First-principles data

Compound, Theory, d_max from B to its first coordination shell [angstrom]
CrB-type NbB, r2SCAN, 1.884